Simulation summary

r²SCAN run on scandium oxysulfide [P6_3/mmc, #194], neutral sulfur vacancy (V_S), S-rich finished: unrelaxed formation energy = 4.44 eV, change of net moment = 0.0 μB
r2SCAN+rVV10 run on Ba8As4Br3Cl [R-3m], neutral Br vacancy, Br-rich finished: unrelaxed formation energy = 4.33 eV, change of net moment = 1 μB
r2SCAN+U run on cubic CaMn7O12, neutral calcium vacancy (V_Ca), Ca-rich finished: unrelaxed formation energy = 7.96 eV, change of net moment = -2 μB
r²SCAN run on MnFe3 [P6_3/mmc, #194], neutral manganese vacancy (V_Mn), Mn-rich (remark: Another defect let the crystal relax to a form that is 8 meV per atom lower, so the crystal may be unstable, though in a metal so small a gain may come from the sampling of k-points) finished: unrelaxed formation energy = 1.93 eV
r²SCAN run on L21 Ni2MnAl, neutral manganese vacancy (V_Mn), Mn-rich (remark: ends as Ni on Mn's site beside a vacancy of Ni) finished: unrelaxed formation energy = 1.99 eV, change of net moment = -3.8 μB
r²SCAN run on Sc3IrC4 [Immm, #71], neutral carbon vacancy (V_C), C-rich finished: unrelaxed formation energy = 1.88 eV, change of net moment = 0.0 μB
r²SCAN run on Hf3P2 [Pnma, #62], neutral phosphorus vacancy (V_P), P-rich growth conditions, 4c site at fractional coordinates (0.47, 0.25, 0.82) finished: unrelaxed formation energy = 4.79 eV
r²SCAN run on La2OSeF2 [R-3m, #166], neutral selenium vacancy (V_Se), Se-rich finished: unrelaxed formation energy = 5.03 eV, change of net moment = 0.0 μB
r²SCAN run on perovskite copper(II) selenite, neutral oxygen vacancy (V_O), 8d site (0.21, 0.07, 0.58), O-rich conditions finished: unrelaxed formation energy = 2.53 eV, change of net moment = -2 μB
r²SCAN run on YCo4B [P6/mmm, #191], neutral cobalt vacancy (V_Co), Wyckoff position 2c at (1/3, 2/3, 0), Co-rich limit finished: unrelaxed formation energy = 1.49 eV, change of net moment = -1.4 μB
r²SCAN run on MgGa2SiN4 [I-42m], neutral Mg vacancy, Mg-rich finished: unrelaxed formation energy = 7.05 eV, change of net moment = 2 μB
r²SCAN run on Ni2Ge [Pnma], neutral Ni vacancy, site 4c at 0.17 0.25 0.56, Ni-rich finished: unrelaxed formation energy = 0.73 eV, change of net moment = 0.0 μB